When the (010) surface of ZnSnN2 (Pmc21) is calculated with DD-RSH-CAM, as a correction to r2SCAN, the surface ionisation energy by DD-RSH-CAM is 6.24 eV and the surface electron affinity by DD-RSH-CAM is 4.83 eV.